Calculated properties

| Compound | Symmetry | Case | observed | Theory | Remark | Result |
|---|---|---|---|---|---|---|
| SrMg₂H₆ | P4/mmm, #123 | pressure: 12 GPa | - | PBEsol | - | lowest optical phonon at the zone centre (negative if imaginary) -320.6 cm⁻¹; mean electronic relative permittivity 4.021; long-wavelength refractive index (mean over directions) 2.005; birefringence (extraordinary less ordinary index) -0.140 |
| YMgPd₄In₂ | R3̄m, #166 | - | - | r2SCAN | - | wavelength (dip in reflectance) 420 nm; reflectance (dip in reflectance) 35 % |
| Hf₂ZrRu₃ | P4/mmm, #123 | - | - | r2SCAN | - | energy of formation -0.81 eV/atom |
| MoC (112̄0) with a Zr₃AlN (001) overlayer | - | - | - | r2SCAN+rVV10 | - | work of separation 3.79 J/m²; shortest distance across 1.99 Å; contact potential -0.267 eV |
| C6H14N4S2 | P-1 | - | - | r2SCAN+rVV10 | - | elastic constant (C45) -1.8 GPa; elastic constant (C46) -2.2 GPa; elastic constant (C56) -0.7 GPa |
| Ca₂PbGe₂ | P4/mbm, #127 | - | - | r2SCAN | - | net moment 0.00 μB/atom |
| CeOsSi | P4/nmm, #129 | - | - | r2SCAN | - | states at the Fermi level per eV per atom of its element (Ce 5d) 0.73; states at the Fermi level per eV per atom of its element (Ce 4f) 1.26; states at the Fermi level per eV per atom of its element (Os 5d) 0.40; states at the Fermi level per eV per atom of its element (Si 3p) 0.22 |
| D019 MoCo₃(101̄0) | - | 2 Co termination above MoCo | - | r2SCAN | - | surface energy 2.59 J/m2 |
| ScZnSn | P6₃/mmc, #194 | - | - | r2SCAN | - | states at Fermi level with spin-orbit coupling 0.19 per eV per atom |
| Sc₄AgAu₂Ga | R3̄m, #166 | - | - | r2SCAN | metallic, and in good metals electrons carry most of the heat | bulk over shear modulus 2.68; longitudinal sound speed 4.34 km/s; transverse sound speed 2.17 km/s; mean sound speed 2.43 km/s; Debye temperature 270 K; minimum lattice thermal conductivity 0.67 W/(m K) |
| SrCeO₂I | Cmcm, #63 | - | - | r2SCAN+U | - | effective density of valence states at 300 K 6.9e+20 per cm³; distance to the next valence band of its spin 0.00 eV; distance to the valence top of the other spin 2.88 eV |
| CuMg₂GaSe₄ | I4̄2m, #121 | - | - | r2SCAN | - | bulk modulus 58 GPa |
| Ca₂PtRhO₆ | C2/m, #12 | - | - | r2SCAN | - | net moment 0.00 μB/atom |
| KGe | I4₁/acd, #142 | - | KGe (cubic, P-43n): density = 2.78 g/cm³ | r2SCAN | - | shear modulus 11.0 GPa; Young's modulus 27.3 GPa; Poisson ratio 0.24; density 2.97 g/cm³; hydrostatic bulk modulus 17.6 GPa; universal anisotropy index 0.03 |
| tetragonal perovskite PbTiO₃ | - | r2SCAN-optimized structure | - | r2SCAN0 | - | theoretical band gap 4.06 eV |
| Sr₂CuAg | Amm2, #38 | - | - | r2SCAN | - | elastic constant (C11) 52.7 GPa; elastic constant (C12) 24.0 GPa; elastic constant (C13) 21.8 GPa; elastic constant (C22) 45.6 GPa; elastic constant (C23) 21.4 GPa; elastic constant (C33) 38.7 GPa |